{"formula": "trigonal CsAgIn2I8", "sg": "P-3", "xc": "r2SCAN+rVV10", "energy above hull [meV/atom]": 1, "cohesive energy [eV/atom]": 2.52, "density [g/cm³]": 4.92, "formation energy with spin-orbit coupling [eV/atom]": -0.766}
{"formula": "melonite (nickel ditelluride)", "xc": "r2SCAN+rVV10", "unscreened plasma energy of free electrons [eV]": 4.98, "least unscreened plasma energy over polarisations [eV]": 4.90, "lowest plasmon [eV]": 18.46, "plasmonic quality −ε1/ε2 at 633 nm": 0.60, "sunlight absorbed by an opaque piece [%]": 33, "daylight through a 10 nm film [%]": 25}
{"formula": "Sr6SeS5", "sg": "C2/m", "case": "La on Sr's site, site 4i at 0.25 0 0.75", "xc": "r2SCAN+rVV10 with HSE06 band edges", "transition level above valence band (+1/0) [eV]": 3.30, "transition level below conduction band (+1/0) [eV]": 0.05}
{"formula": "hexagonal Ti4AsSiN2", "sg": "P-6m2", "xc": "r2SCAN+SOC", "computed band gap [eV]": 0.00}
{"formula": "Y3Mg3RhAl2", "sg": "P-62m", "xc": "r²SCAN", "field gradient Vzz (Rh) [×10²¹ V/m²]": -1.82, "field gradient's asymmetry (Rh)": 0.00, "field gradient Vzz (Al) [×10²¹ V/m²]": -1.20, "field gradient's asymmetry (Al)": 0.00, "quadrupole coupling size (Al) [MHz]": 4.25, "highest NQR line (Al) [MHz]": 1.28}
{"formula": "orthorhombic Ni2SiP", "sg": "Pbcm", "xc": "r²SCAN", "volume [Å³/atom]": 12.4}
{"formula": "tetragonal NiCr2PaO8", "sg": "I-4m2", "xc": "HSE06", "sizes of the largest moments within atomic spheres (Ni) [μB]": 1.78, "sizes of the largest moments within atomic spheres (Cr) [μB]": 1.48}
{"formula": "monoclinic Sn5Se7", "sg": "C2/m", "case": "mobile electrons", "xc": "HSE06+SOC", "Seebeck coefficient at 600 K (doping 1e+21 per cm³) [μV/K]": -31}
{"formula": "tetragonal Sc3AgAl2", "sg": "P4/mmm", "xc": "r²SCAN", "remark": "metallic, and in good metals electrons carry most of the heat", "bulk over shear modulus": 2.22, "longitudinal sound speed [km/s]": 5.61, "transverse sound speed [km/s]": 2.98, "mean sound speed [km/s]": 3.33, "Debye temperature [K]": 367, "minimum lattice thermal conductivity [W/(m K)]": 0.89}
{"formula": "cubic VCo", "sg": "Pm-3m", "xc": "PBEsol", "density of states within about 0.2 eV of the Fermi level [states/eV per atom]": 1.128, "mean Fermi velocity [10⁵ m/s]": 2.554, "spin polarisation near the Fermi level [%]": 64.82, "largest spin moment on one atom [μB]": 1.256}
{"formula": "cubic Ba2Sr6IrPd", "sg": "Fm-3m", "xc": "r²SCAN", "states at the Fermi level [per eV per atom]": 0.66}
{"formula": "hexagonal dinickel silicide", "sg": "P-62m", "xc": "r²SCAN", "shear modulus [GPa]": 79.3, "Young's modulus [GPa]": 212, "Poisson ratio": 0.34, "density [g/cm³]": 7.51, "hydrostatic bulk modulus [GPa]": 206, "universal anisotropy index": 1.4, "measured": "Ni2Si (Pnma): Young's modulus 160.88 GPa, density 7.4 g/cm³ (300 K); Ni2Si (orthorhombic Pbnm, Pnma): bulk modulus 147 GPa (x-ray diffraction)"}
{"formula": "monoclinic Sc4Te5Se", "sg": "C2/m", "case": "T = 300 K", "xc": "r2SCAN+rVV10", "lattice thermal conductivity (a) [W/(m K)]": 2.3, "lattice thermal conductivity (b) [W/(m K)]": 4.1, "lattice thermal conductivity (c) [W/(m K)]": 1.8}
{"formula": "triclinic C26H36N4O6", "sg": "P-1", "xc": "r2SCAN+rVV10", "electron effective mass [m_e]": 5.70}
{"formula": "cubic MnIr2Ge", "sg": "Fm-3m", "xc": "PBEsol+DMFT", "largest lasting moment of a d shell in the paramagnet [μB]": 3.784, "largest instantaneous moment of a d shell [μB]": 3.903}
{"formula": "K2Sr2TeO6", "sg": "C2/m", "xc": "HSE06", "computed least direct gap [eV]": 4.06, "computed band gap with spin-orbit coupling [eV]": 4.00, "computed least direct gap with spin-orbit coupling [eV]": 4.06}
{"formula": "monoclinic benzene (C6H6)", "case": "+3% (001) biaxial strain", "xc": "r2SCAN+D3(BJ)-ATM", "energy relative to the unstrained cell [meV/atom]": 0.594, "mean in-plane stress, positive in tension [GPa]": 0.305}
{"formula": "CsCN7", "sg": "P212121", "xc": "r²SCAN", "electronic permittivity": 2.56, "ionic permittivity": 2.28, "refractive index": 1.60, "birefringence": 0.100, "reflectance below the gap": 0.053, "electronic polarisability [Å³ per formula unit]": 11.9}
{"formula": "monoclinic RhInSb2", "sg": "P21/c", "xc": "r2SCAN+rVV10", "volume [Å³/atom]": 22.7}
{"formula": "orthorhombic Rb2Te3", "sg": "Pnma", "case": "arsenic substitutional on tellurium (As_Te), 4c lattice site at (0.38, 0.25, 0.17) in reduced coordinates", "xc": "r2SCAN+rVV10 with HSE06 band edges", "zero phonon line (hole capture at charge -1) [eV]": 0.99, "relaxation energy (hole capture at charge -1) [eV]": 0.26, "mean phonon energy (hole capture at charge -1) [meV]": 13, "lower bound on the Huang Rhys factor (hole capture at charge -1)": 19.4, "classical barrier to nonradiative capture (hole capture at charge -1) [eV]": 0.53, "emission peak if radiative (hole capture at charge -1) [eV]": 0.74}
{"formula": "monoclinic chromium(III) metaphosphate", "sg": "Cc", "xc": "r2SCAN+U", "site moments (Cr) [μB]": 2.43}
{"formula": "NbPdAl", "sg": "P63/mmc", "case": "on the lattice of NbPdGa", "xc": "PBEsol", "density of states within about 0.2 eV of the Fermi level [states/eV per atom]": 0.670, "Drude plasma energy (mean over directions) [eV]": 4.918, "Drude plasma energy (in the basal plane) [eV]": 3.532, "Drude plasma energy (along c) [eV]": 6.899, "resistivity times mean free path, ρλ (mean over directions) [10⁻¹⁶ Ω m²]": 9.792, "resistivity times mean free path, ρλ (in the basal plane) [10⁻¹⁶ Ω m²]": 16.87}
{"formula": "cubic Hf4Ru7Si6", "sg": "Im-3m", "xc": "r²SCAN", "interband ε2 (0.5 eV)": 43, "interband ε2 (0.75 eV)": 49, "interband ε2 (1 eV)": 21, "interband ε2 (1.25 eV)": 18, "interband ε2 (1.5 eV)": 16, "interband ε2 (2 eV)": 19}
{"formula": "monoclinic Ni3PtO2(BO3)2", "sg": "C2/m", "case": "T = 600 K", "xc": "r2SCAN+U", "cubic forces at classical thermal displacements percent of harmonic": 18, "four phonon percent of heat carrying phonons scattering": 9, "tunnelling percent of conductivity": 3}